Simulation summary

According to PET-OMAD-S (machine-learned potential), Ta3In5 in #229 has a cell volume of 315.5 Å³ and a number of atoms in the cell of 16.
At the GGA-PBEsol level, CsK3Cu3Ag in #25 shows a cell volume of 267.1 Å³, a number of formula units Z of 1 and a volume per atom of 33.39 Å³.
At the GGA-PBEsol level, TiCoNi2Al2 in #38 shows a unit cell volume of 145.5 Å³, a number of atoms in the cell of 12 and a volume per atom of 12.13 Å³.
According to GGA-PBEsol, Ru2Si3Ge in #224 has a unit cell volume of 184.3 Å³, a number of formula units Z of 2 and a volume per atom of 15.36 Å³.
At the GGA-PBE level, Hf2Au in #139 shows a unit cell volume of 123.9 Å³ and a number of formula units Z of 2.
At the PET-OMat-S (machine-learned potential) level, AlGaSb2 in #115 shows a volume of the conventional unit cell of 120.6 Å³ and a number of formula units Z of 1.
At the HSE level, PdPt2Se3 in #49 shows a cell volume V of 236.4 Å³ and a number of formula units Z of 2.
At the optB88-vdW level, vacancy-ordered double perovskite cesium hexaiodostannate(IV) shows a unit cell volume (36 atoms) of 1585 Å³.
According to r²SCAN, ScTa2C3 in #164 has a volume of the conventional unit cell of 68.94 Å³ and a number of formula units Z of 1.
At the r2SCAN+rVV10 level, V4ZrS10 in #164 shows a unit cell volume of 278.7 Å³, a number of formula units Z of 1 and a volume per atom of 18.58 Å³.
At the r²SCAN level, NaAu2In in #194 shows a cell volume of 169.0 Å³ and a number of atoms in the cell of 8.
At the GGA-PBE level, CsCuO in #139 shows a unit-cell volume (24 atoms) of 613.9 Å³.
According to GGA-PBEsol, Ba4N2HI in #166 has a unit cell volume (hexagonal axes) of 640.1 Å³ and a number of atoms in the cell of 24.
According to MACE-MPA-0 (machine-learned potential), ScSeO in #64 has a volume of the conventional unit cell of 373.9 Å³ and a number of atoms in the cell of 24.
At the r²SCAN level, NbPtNi2Al4 in #160 shows a unit cell volume (hexagonal axes) of 331.8 Å³ and a number of atoms in the cell of 24.
According to r2SCAN+D3(BJ), C9H8BrNO in #2 has a unit cell volume (40 atoms) of 401.6 Å³ and a volume per atom of 10.04 Å³.
According to GGA-PBEsol, TaOs2In in #225 has a cell volume V (16 atoms) of 255.5 Å³.
At the HSE level, Zn6TeS5 in #157 shows a unit cell volume (12 atoms) of 255.4 Å³ and a volume per atom of 21.29 Å³.
According to HSE06+D3, Pb2UO5 in C2/c has a unit cell volume of 514.2 Å³, a number of formula units Z of 4 and a volume per atom of 16.07 Å³.
According to r2SCAN+rVV10, SrSe2F10 in #15 has a unit cell volume (52 atoms) of 676.0 Å³.
According to GGA-PBEsol, AgCdIrH6 in #216 has a unit-cell volume of 321.9 Å³ and a number of formula units Z of 4.
According to GGA-PBEsol, TiVGeSi3 in C2 has a unit cell volume (12 atoms) of 162.3 Å³.
At the SevenNet-0 (machine-learned potential) level, Ta2NbVN4 in #38 shows a unit cell volume of 170.2 Å³ and a number of formula units Z of 2.
At the SevenNet-0 (machine-learned potential) level, hafnium orthosilicate in #113 shows a conventional cell volume of 123.9 Å³ and a number of formula units Z of 2.